DFT results

r2SCAN+D4 gives MgZnSiO4 (space group Cmc21) a conventional cell volume of 244.8 Å³ and a number of atoms in the cell of 28.
Stillinger-Weber (force field) predicts that Hg5Se2Te3 (space group I-4m2) has a unit cell volume (20 atoms) of 628.0 Å³ and a volume per atom of 31.40 Å³.
HSE predicts that La2O2(SO4) (space group C2/c) has a unit cell volume (36 atoms) of 495.4 Å³.
r²SCAN gives ScTi2PtN (space group Cmcm) a cell volume V (Z = 4) of 291.0 Å³.
PET-MAD-S 1.6 (machine-learned potential) predicts that AgSi2As3 (space group Cc) has a unit-cell volume (24 atoms) of 538.4 Å³.
GGA-PBEsol predicts that SrAgZn (space group P-62m) has a volume of the unit cell of 213.2 Å³ and a number of formula units Z of 3.
PW91 predicts that hexagonal TiB2 has a unit cell volume (3 atoms) of 25.70 Å³.
r2SCAN+rVV10 predicts that CuInAlTe4 (space group P2_1) has a cell volume V (Z = 8) of 1733 Å³.
rev-vdW-DF2 gives Ta2SnS4Te2 (space group P3m1) a volume of the unit cell of 205.0 Å³, a number of formula units Z of 1 and a volume per atom of 22.78 Å³.
r²SCAN gives Zr4AlInN2 (space group P-6m2) a unit-cell volume of 135.5 Å³ and a number of formula units Z of 1.
GGA-PBEsol predicts that Sc2GaN3 (space group I4/mmm) has a volume of the unit cell (12 atoms) of 128.5 Å³.
GGA-PBE gives NaCoCl3 (space group Cc) a cell volume of 606.0 Å³ and a number of atoms in the cell of 20.
PET-MAD-S 1.6 (machine-learned potential) gives Ta5NbN3 (space group Cm) a volume of the conventional unit cell (Z = 2) of 240.7 Å³.
r²SCAN gives Mn2Fe5AlB2 (space group P4/mbm) a volume of the unit cell of 208.4 Å³, a number of formula units Z of 2 and a volume per atom of 10.42 Å³.
r²SCAN gives Ga6AsSb5 (space group R3) a conventional cell volume (hexagonal axes, 36 atoms) of 999.0 Å³ and a volume per atom of 27.75 Å³.
r²SCAN predicts that Y2Ir4InSn3 (space group P-4m2) has a cell volume (Z = 1) of 209.3 Å³.